PBEsol gives tetragonal sodium hexafluorotantalate (NaTaF6) in No. 132 a lowest Γ-point phonon frequency excluding acoustic modes (imaginary reported as negative) of 30.70 cm-1, a mean high-frequency relative permittivity of 2.155, a directionally averaged long-wavelength refractive index of 1.468 and an optical birefringence (extraordinary minus ordinary) of 0.007.
r2SCAN predicts that the (101) surface of Ba3Ru2O7 in I4/mmm (ending in half a plane of Ba over O, Ba and O) has a Ba surface-atom displacement along the outward normal, referenced to the slab center of -0.17 Å.
r²SCAN+rVV10 gives triclinic C5H11N2O5P in No. 2 an energy offset between the first and second valence bands of 0.27 eV.
PBEsol predicts that rhombohedral AlZnCuBa in No. 160 has a formation energy from the elements of -0.21 eV per atom.
GAM predicts that In5AlP4Sb2 in P3m1 (-1.5% uniaxial strain along [1-100]) (remark: without LO-TO splitting) has a highest Γ-point phonon frequency of 411 cm-1.
r2SCAN gives monoclinic Pd4RhMo in No. 10 a total magnetic moment per atom of 0.02 Bohr magnetons per atom.
r²SCAN+rVV10 predicts that monoclinic AuAsO4 in No. 9 has a theoretical monolayer band gap of 2.29 eV and a theoretical single-layer band gap including spin-orbit interaction of 2.27 eV.
r²SCAN+D4 predicts that the (012) surface of TeS2 in P2/c has a surface energy σ of 0.19 J m⁻².
r2SCAN predicts that rhombohedral HInS2 in No. 160 has a directional harmonic mean hole mass ⟨1/m_h*⟩⁻¹ of 0.952 m_e.
r2SCAN predicts that a substitutional Hg impurity at the In site (Hg_In) in orthorhombic InMg2PN4 in No. 31 (1 out of 8) has a total spin moment m_s of the cell of 1 μB and a largest on-site spin moment of 0.346 μB.
r2SCAN gives tetragonal Rh2SrF11 in No. 140 (remark: may be too low, without LO-TO splitting) a phonon cutoff frequency of 715 cm-1.
r2SCAN predicts that monoclinic MgPbSi2O6 in No. 15 has an energy offset between the first and second valence bands of 0.28 eV.
PBEsol predicts that orthorhombic NbSi in No. 62 has a lowest Γ-point phonon frequency excluding acoustic modes (imaginary reported as negative) of 132.5 cm-1.
r2SCAN gives LaScSi in I4/mmm a worst-axis ρ_0λ of 64.5 ×10⁻¹⁶ Ω m² and a degree of spin polarization of the current of 50 %.
DD-PBE0 predicts that monoclinic ZnBa2AsSb in No. 11 has a theoretical E_gap of 0.91 eV.
r²SCAN+rVV10 predicts that orthorhombic PaMnBa2S5 in No. 36 has a magnitude of the Mn spin magnetic moment with spin-orbit coupling of 4.05 μB and a magnitude of the Pa spin magnetic moment with spin-orbit coupling of 0.81 μB.
r2SCAN predicts that monoclinic Mn5Na4O12 in No. 5 (remark: the magnetic order is undecided) has a largest local moment of 2.53 μB, a magnetisation μ_0M of 0.15 T and an energy by which FM order is favored over the best competing order of -13 meV per magnetic atom.
r2SCAN gives cubic Zn4CaSr in No. 216 a mean Bader basin volume V_Bader of Sr of 19.3 Å³, a mean Bader basin volume V_Bader of Ca of 15.0 Å³ and a mean Bader basin volume V_Bader of Zn of 22.8 Å³.
the study of adsorption in HSE06 (starting from r²SCAN+rVV10's structures) gives tetragonal SnZnAg2Te4(100) in No. 82 an E_ads of CO (HSE06) of -0.36 eV.
r²SCAN shifted to the HSE06 gap predicts that monoclinic AuAgP3 in No. 12 has a theoretical offset of the absorption onset above the band gap of 0.86 eV, a lowest photon energy with direct absorption coefficient α_dir ≥ 10 μm⁻¹ of 2.03 eV, an α_direct at λ = 589 nm of 13 per μm and an ideal solar cell efficiency η (thickness L = 0.5 μm, direct absorption) of 8.4 %.
r²SCAN+D3(BJ) gives a sheet of orthorhombic mercuric selenide (HgSe) in No. 62 (1-layer slab) (remark: doubtful: it relaxed to a cell whose proportions differ from the given one's by over 8%) a cleavage energy of 0.47 J m⁻².
r2SCAN gives AlB12C2 in Cm (at 300 K) an a-axis κ_ph within one 100 nm crystallite of 16 W/(m·K), a b-axis κ_ph within one 100 nm crystallite of 18 W/(m·K) and a κ_L along c in a single 100 nm grain of 15 W/(m·K).
r2SCAN gives monoclinic InLa2N3 in No. 15 a formation energy from the elements of -1.01 eV per atom.
SevenNet-l3i5 (machine-learned potential) predicts that tetragonal Ru2CaGeAs in No. 107 (remark: without LO-TO splitting) has a highest Γ-point phonon frequency of 264 cm-1.
r²SCAN+rVV10 shifted to the HSE06 gap predicts that orthorhombic HfCuCsSe2S in No. 63 has a long-wavelength refractive index of 2.68, an ε_∞ of 7.20, a refractive index n (λ = 589 nm) of 2.97, a long-wavelength birefringence of 0.412, a 589 nm birefringence of 0.546 and a lowest photon energy with direct absorption coefficient α_dir ≥ 1 μm⁻¹ of 1.38 eV.
r²SCAN+U predicts that monoclinic V2MnAg2SrO8(110) in No. 15 (top layer O (out of AgVO2), then O, AgO, V, AgVO (out of AgVO2) and O) has a surface energy σ of 0.72 J m⁻².
HSEsol predicts that monoclinic AlCdSiAs3 in No. 9 has a total magnetic moment per atom of 0.00 Bohr magnetons per atom.
SG4 predicts that Pt4SeS3 in I-42m has a theoretical E_gap of 0.34 eV.
r²SCAN+U predicts that Sr2Fe2O5 in Ima2 has an rms vibrational amplitude of strontium along a single axis at T = 298 K of 0.084 Å, an rms vibrational amplitude of iron along a single axis at T = 298 K of 0.081 Å and an rms vibrational amplitude of oxygen along a single axis at T = 298 K of 0.089 Å.
r2SCAN gives cubic AuRhSr6Ba2 in No. 225 a calculated density of 3.92 g/cm³.
r2SCAN predicts that tetragonal Al5RhPa in No. 123 has a calculated density of 6.11 g/cm³, an energy above the lowest-energy combination of other phases of -16 meV/atom, a crystal binding energy relative to isolated atoms of 4.82 eV per atom and a DOS at the Fermi level of 0.68 per eV per atom.
r2SCAN gives Ba5Al2Ge7 in C2/m a plasma frequency ω_p of 1.46 eV, a √⟨v_F²⟩ of 2.71 ×10⁵ m/s, a resistivity–mean free path product (ρλ) of 67.8 ×10⁻¹⁶ Ω m², a lowest free-carrier plasma energy of 1.29 eV, a highest plasma frequency ω_p in any direction of 1.75 eV and a ρλ along the most favorable axis of 52.7 ×10⁻¹⁶ Ω m².